First-principles data

I-42d CuAlS2(110) on I-42d ZnGeP2(110)
functional: r²SCAN+rVV10
remark: not checked against measurements
VBM of CuAlS2 relative to ZnGeP2: -0.26 eV
CBM of CuAlS2 relative to ZnGeP2: 0.59 eV

CsKWO2F4 (Cm)
functional: optB88-vdW
V/N: 17.5 Å³/atom

ZnAl2SnP4 (I-42m, no. 121), same cell size and shape as ZnAl2SnAs4
functional: r²SCAN
remark: without LO-TO splitting
ω_max(Γ): 372 1/cm

BeP2 (C2/c), Ge on P's site, site 4e at 0 0.56 0.25
functional: r²SCAN with HSE06 band edges
(-/0) thermodynamic transition level above the valence band edge: 0.26 eV
(-/0) thermodynamic transition level below the conduction band edge: 1.29 eV

ordered Ba0.5Sr0.5AgO2 (I4/mmm, no. 139)
functional: r²SCAN
E_f: -1.62 eV atom⁻¹

Ti3Fe (Pm-3n)
functional: HISS
V/N: 14.5 Å³/atom

indium gallium zinc oxide (R3m, no. 160), chromium on the gallium site (Cr_{Ga})
functional: HSE06
no-phonon line energy for hole trapping by the defect in charge state 0: 1.58 eV
reorganisation energy λ for hole capture by a centre of charge 0: 1.19 eV
mean phonon energy E_ph for capture of a hole by the 0 charge state: 71 meV
S (Huang–Rhys, lower bound) for h⁺ capture at q = 0: 16.7
classical barrier height E_b for nonradiative h⁺ capture at q = 0: 0.03 eV

Sc2SiSe (R-3m)
functional: r²SCAN
lattice parameter along the a axis: 3.852 Å
length of lattice vector c: 19.35 Å
crystal density: 3.947 g/cm^3
average nearest-neighbour interatomic distance: 2.721 Å
minimum distance from Sc to its nearest neighbors: 2.694 Å
maximum first-shell Sc–neighbour separation r_max: 2.801 Å